Simulation summary

With DFT (r2SCAN), we obtain for tetragonal Ni₂TiGe₂ [#139] a volume of the conventional unit cell of 138.8 Å³ and a number of formula units Z of 2. Calculations on trigonal ordered Mg₀.₇₅Zn₀.₂₅O [#156] with rMS-RPBEl yield a volume of the conventional unit cell (8 atoms) of 98.69 Å³. Calculations on AgCuHgGeSe4 [I-4] with DFT (r2SCAN) yield a volume of the conventional unit cell (16 atoms) of 397.0 Å³. Calculations on hexagonal Sn₂Al₃PtY₃ [#189] with hybrid DFT (HSE06) yield a volume of the conventional unit cell of 196.3 Å³, a number of atoms in the cell of 9 and a volume per atom of 21.81 Å³.